Computed values

| Compound | Symmetry | Case | Functional | Result |
|---|---|---|---|---|
| FeGa2Mn | #123 | Fe_Mn⁰, 32-atom simulation cell, with respect to the elemental phases | PET-OMat-S (machine-learned potential) | energy of formation 0.27 eV |
| Cr3SiTa2 | #166 | - | r2SCAN | average Bader charge of Ta 0.74 e; average Bader charge of Cr -0.13 e; average Bader charge of Si -1.10 e |
| Tl2ZnSiSe4 | I-42m | - | r2SCAN+rVV10 | m_h (∥ ab) 0.46 m_e; m*_h,∥c 2.9 m_e |
| Cr5S6Sn2 | #164 | - | r2SCAN | magnetization M 0.20 μ_B/atom |
| O6ThTi2 | #15 | - | HSE06 with spin-orbit coupling | calculated band gap 4.88 eV |
| half-Heusler GeIrNb | - | - | WC | effective mass of electrons 0.22 m_e |
| La3InS6 | P21212 | - | r2SCAN | longitudinal piezoelectric e constant maximised over direction 0.22 C m⁻²; effective d_33 along the optimum direction 3.6 pC/N; max. shear d coefficient 11.5 pC/N; magnitude of the hydrostatic piezoelectric strain constant 0.0 pC/N; maximum longitudinal piezoelectric voltage coefficient g_33* 21.5 mV m/N; maximum thickness-mode electromechanical coupling coefficient k_t² 0.3 % |
| TaAlGe | Fdd2 | - | r2SCAN | mean atomic volume 16.0 Å^3/atom |